Calculated properties

Al4RhTi [Cmmm] was studied in PBEsol, where its cell volume equals 217.1 Å³ and its number of formula units Z equals 2.

As2Ca2Rh [C2/m] was studied in r²SCAN, where its conventional cell volume equals 430.6 Å³, its number of atoms in the cell equals 20 and its volume per atom equals 21.53 Å³.

Ag2Cu3Ru [P3m1] was studied in MACE-MPA-0 (machine-learned potential), where its cell volume V equals 86.65 Å³, its number of formula units Z equals 1 and its volume per atom equals 14.44 Å³.

Within SCAN, YLuLa2O6 [P-3m1] is found to have a unit-cell volume (Z = 1) of 165.8 Å³.

BaO3Ti [R-3] was studied in MACE-MPA-0 (machine-learned potential), where its unit-cell volume (hexagonal axes, 30 atoms) equals 441.4 Å³.

HfHgN2 [P3m1] was studied in HSE06, where its unit cell volume (Z = 1) equals 55.83 Å³.

Within r²SCAN, BaO3Ta [Pm-3m] is found to have a cell volume V (Z = 1) of 68.50 Å³.

Cu2NiS5W [Ibam] was studied in HSE06+D3, where its unit cell volume (72 atoms) equals 1436 Å³.

O3S [P2_1/c] was studied in rVV10, where its cell volume (16 atoms) equals 211.4 Å³.

Al2LaLuO6 [I-42m] was studied in r²SCAN, where its cell volume equals 207.9 Å³ and its number of formula units Z equals 2.

Within r²SCAN, InNb [P2_1/m] is found to have a unit cell volume (4 atoms) of 78.52 Å³.

Within PBEsol, O5TaV [Pm] is found to have a unit cell volume (7 atoms) of 86.33 Å³ and a volume per atom of 12.33 Å³.

LiLuTe2 [R-3m] was studied in r²SCAN, where its cell volume (hexagonal axes, Z = 3) equals 334.7 Å³ and its volume per atom equals 27.89 Å³.

BiLiPdRh [F-43m] was studied in PET-OMAD-S (machine-learned potential), where its conventional cell volume (16 atoms) equals 256.0 Å³.

Within HSE06, BaSrMgSi2O7 [P21] is found to have a cell volume of 349.3 Å³ and a number of atoms in the cell of 24.

Be4Mg3Te7 [P3m1] was studied in r2SCAN+rVV10, where its volume of the unit cell equals 343.4 Å³ and its number of formula units Z equals 1.